Computed values

1. CoRuAg [I4mm]: BEEF-vdW calculated energy band gap 0.0 eV
2. ZnGa2S4 [I-42m]: r2SCAN meta-GGA ΔHf -0.9 eV/atom